Simulation summary

Compound; Symmetry; System; Method; Remark; Highest zone-center phonon [cm-1]
MgCd2S3 (magnesium cadmium sulfide); P-3m1, no. 164; +4.5% (0001) biaxial strain, out-of-plane dimension fixed; r2SCAN; without LO-TO splitting; 286
TaRu2 intermetallic; Cmmm, no. 65; -; r2SCAN; without LO-TO splitting; 224
MgTi2VO6; R3; -; r2SCAN+U; without LO-TO splitting; 713
BaCaAsBr; R-3m, no. 166; -; PBEsol; without LO-TO splitting; 202
HfTiSe4 (hafnium titanium selenide); C2/m, no. 12; -; rVV10; without LO-TO splitting; 246
VWAsP; Pmn21, no. 31; -; PBEsol; without LO-TO splitting; 448
PtNiO4 (platinum nickel oxide); C2/m, no. 12; -; rVV10; without LO-TO splitting; 578
LiAsF6·H2O; Imma, no. 74; -; r2SCAN; without LO-TO splitting; 3739